crystal & symmetry & case & functional & result & experiment \\
\hline
ZnPd$_{2}$Sc$_{3}$ & P4/mmm, tetragonal & - & r2SCAN & resistivity from phonons at 300 K (in the basal plane) 15.08 μΩ cm; resistivity from phonons at 300 K (along c) 32.35 μΩ cm; electron-phonon coupling constant λ 0.350; electrons' mean free path at 300 K 6.235 nm & - \\
Cs4Rb2Zn2O5 & Cm & - & HSE06 & computed least direct gap 3.19 eV; computed band gap with spin-orbit coupling 3.05 eV & - \\
3R-tungsten(IV) sulfide & R3m, rhombohedral & -0.5% uniaxial strain along [11-20] & r2SCAN+rVV10 & energy relative to the unstrained cell 0.354 meV/atom; uniaxial stress, positive in tension -1.220 GPa & - \\
RuAl3 & Pm-3n & - & SCAN & density of states within about 0.2 eV of the Fermi level 0.343 states/eV per atom & - \\
FeB-type CuYb & - & - & r2SCAN & absorption of a small sphere in water (400 to 700 nm) 27 μm²/μm³; absorption of a small sphere in water (700 to 1350 nm) 4.4 μm²/μm³ & - \\
Fe$_{2}$(SeO$_{3}$)$_{3}$ (iron(III) selenite) & P6$_{3}$/m, hexagonal & - & r2SCAN+U & distance to the next valence band of its spin 0.00 eV & - \\
Ti$_{2}$TaS$_{2}$Se$_{4}$ & Cm, monoclinic & - & r2SCAN+D3(BJ) & density of states within about 0.2 eV of the Fermi level 0.424 states/eV per atom & - \\
Hf$_{3}$CaC$_{2}$N$_{2}$ & P6$_{3}$/mmc, hexagonal & - & r2SCAN & bulk modulus 207 GPa & - \\
(010) HfAgF$_{5}$ surface & Immm, orthorhombic & terminated by F over AgHfF$_{3}$, from the bulk band edges & HSE06 & surface electron affinity 3.63 eV & - \\
Be$_{3}$Hf$_{2}$ & Cmcm, orthorhombic & - & derived from VASP (r2SCAN) and from the RPA on formation and cohesion (on r2SCAN's orbitals) & excess of the RPA's formation energy over the functional's 0.04 eV per atom & - \\
Cs2HOCl & P21/m & - & HSE06 & computed smallest direct gap 5.310 eV & - \\
CuLiC$_{2}$ & P4/mmm, tetragonal & - & SevenNet-l3i5 (machine-learned potential) & formation energy 0.21 eV/atom & - \\
Co-åkermanite (CoCa$_{2}$Si$_{2}$O$_{7}$) & - & - & r2SCANh & band gap by r2SCANh 3.80 eV; excess of the least direct gap over the band gap by r2SCANh 0.05 eV & - \\
C$_{26}$H$_{36}$Cd$_{2}$N$_{2}$S$_{6}$ & P$\bar{1}$, triclinic & - & HSE06 & computed least direct gap 3.57 eV; computed band gap with spin-orbit coupling 3.57 eV & - \\
Pb7SnTe8 & Fm-3m & - & r2SCAN & rms displacement along one axis (Sn, 0 K) 5.0 pm; rms displacement along one axis (Sn, 300 K) 14.9 pm; rms displacement along one axis (Te, 0 K) 4.2 pm; rms displacement along one axis (Te, 300 K) 11.1 pm; rms displacement along one axis (Pb, 0 K) 4.2 pm; rms displacement along one axis (Pb, 300 K) 13.5 pm & - \\
GaAlP2 & R3m & - & r2SCAN & band edge's slope at 300 K (valence edge at a fixed lattice) 0.18 meV/K; band edge's zero point shift (valence edge at a fixed lattice) 43 meV; band edge's shift at 300 K (valence edge at a fixed lattice) 78 meV & - \\
In$_{2}$Te$_{3}$ (indium sesquitelluride) & Imm2, orthorhombic & - & r2SCAN+rVV10 & energy above hull 9 meV/atom; cohesive energy 2.97 eV/atom; density 5.65 g/cm³; formation energy with spin-orbit coupling -0.407 eV/atom & In2Te3 (F-43m): cohesive energy = 2.72 eV per atom (heats of formation); In2Te3 (ZnS type, F-43m): formation enthalpy = -199 kJ/mol (298 K); In2Te3 (β, F-43m): density = 5.73 g/cm³ (300 K) \\
Sr2Cu3O4Cl2 & I4/mmm & - & r2SCAN & energy above hull 23 meV/atom; cohesive energy 4.43 eV/atom; density 4.40 g/cm³ & - \\
GaMn$_{2}$Ge & I4mm, tetragonal & - & PBEsol+DMFT at 600 K with a fixed double counting, paramagnetic & paramagnet's gap by DMFT 0.0 eV; largest instantaneous local moment along one axis by DMFT 3.26 μB; paramagnet's largest lasting local moment along one axis by DMFT 2.90 μB & - \\
CdGeTeO6 & P312 & - & r2SCAN & elastic Debye temperature 454.7 K & - \\
AlN & F-43m & - & SCAN+rVV10 & computed band gap 3.90 eV & band gap = 5.4 eV (zincblende, 298 K) \\
KCd2InSe2S2 & Fmm2 & - & r2SCAN-L & volume 28.6 Å³/atom & - \\
Sn$_{2}$CoNiPd$_{4}$ & Pmmm, orthorhombic & - & HSE06 & formation energy -0.49 eV/atom & - \\
InCu$_{2}$Pt$_{3}$ & Cmmm, orthorhombic & - & PBEsol & lowest optical phonon at the zone centre (negative if imaginary) 77.38 cm⁻¹ & - \\